[r2SCAN meta-GGA] trigonal MnNiGa₃ (space group P3m1, no. 156): unit cell volume (5 atoms) = 73.75 Å³
[PET-OMat-S+D3(BJ) (machine-learned potential)] AlInGa2As3Sb (space group Amm2): unit cell volume = 411.9 Å³, number of formula units Z = 2
[r2SCAN meta-GGA] trigonal TaMoC (space group P31m, no. 157): unit cell volume (Z = 3) = 117.6 Å³
[DFT (PBEsol)] triclinic NbBr₅ (space group P1̄, no. 2): unit cell volume = 379.2 Å³, number of atoms in the cell = 12, volume per atom = 31.60 Å³
[PET-OMat-S (machine-learned potential)] rhombohedral Co₂Cu₃ (space group R3̄m, no. 166): unit cell volume (hexagonal axes) = 171.1 Å³, number of atoms in the cell = 15, volume per atom = 11.41 Å³
[r2SCAN meta-GGA] trigonal CaIrAlO₆ (space group P3̄1c, no. 163): unit cell volume = 219.5 Å³, number of atoms in the cell = 18
[r2SCAN meta-GGA] tetragonal ScNi₂Ge₂ (space group I4/mmm, no. 139): unit cell volume (10 atoms) = 148.7 Å³, volume per atom = 14.87 Å³
[r2SCAN+rVV10] KPbInCl6 (space group P-31c): unit cell volume (Z = 2) = 549.7 Å³
[r2SCAN+rVV10] orthorhombic La₂PdS₅ (space group Pmc2₁, no. 26): unit cell volume = 349.0 Å³, number of formula units Z = 2
[HSE06+D3] triclinic N₂H₈ThW₆S₂₀Br₈Cl₆ (space group P1̄, no. 2): unit cell volume (51 atoms) = 1095 Å³
[r2SCAN+rVV10] trigonal Bi (space group P3̄m1, no. 164): unit cell volume = 76.06 Å³, number of atoms in the cell = 2
[r2SCAN+D3(BJ)] 1T-HfS₂ (space group P3̄m1, no. 164): unit cell volume (Z = 1) = 66.55 Å³
[r2SCAN meta-GGA] orthorhombic Pd₂InBi₃ (space group Amm2, no. 38): unit cell volume (Z = 2) = 300.1 Å³
[r2SCAN meta-GGA] hexagonal ZrIr₆Si₄ (space group P6̄m2, no. 187): unit cell volume (11 atoms) = 158.5 Å³, volume per atom = 14.41 Å³
[PBE+D3(BJ)] WMoS3Se (space group P3m1): unit cell volume (6 atoms) = 107.5 Å³, volume per atom = 17.91 Å³
[r2SCAN meta-GGA] Ba2Sc2Cu2Te3Se3 (space group Cm): unit cell volume = 656.9 Å³, number of atoms in the cell = 24, volume per atom = 27.37 Å³